Calculated properties

| Crystal | Space group | System | Theory | Remark | Result |
|---|---|---|---|---|---|
| 1L-Sb₂Te₃/Au (111) | - | - | r2SCAN+rVV10 | - | unrelaxed W_sep 0.763 J/m²; vertical distance between the monolayer and the surface 2.71 Å; contact work function 5.35 eV; change in vacuum level upon adsorption of the 2D material -0.925 eV |
| InSbSe3 | Cmc21 | electrons | r2SCAN + SOC | The undoped crystal's own electrons and holes change the coefficient by 10 μV/K or more up to 10¹⁸ per cm³ at 600 K and up to 10¹⁹ at 900 K, and the second set's often at heavier doping and lower temperature too. Those values hang on the gap, and on giving electrons and holes the same relaxation time. r2SCAN usually makes a gap too narrow. HSE06 gives these bands a gap of 0.58 eV | max. power factor/τ (T = 300 K) 7.5 ×10¹⁰ W/(m K² s); max. power factor/τ (T = 600 K) 25 ×10¹⁰ W/(m K² s); max. power factor/τ (T = 900 K) 45 ×10¹⁰ W/(m K² s) |
| CaMgF4 | P4/nbm | - | r2SCAN | - | ab-plane effective electron mass 0.57 m_0; electron mass parallel to the c-axis 0.56 m_0 |
| BaMgPtGe₂ | I4̄m2 | - | r2SCAN | - | avg. Bader charge (Ba) 1.24 e; avg. Bader charge (Mg) 1.56 e; avg. Bader charge (Pt) -1.19 e; avg. Bader charge (Ge) -0.80 e |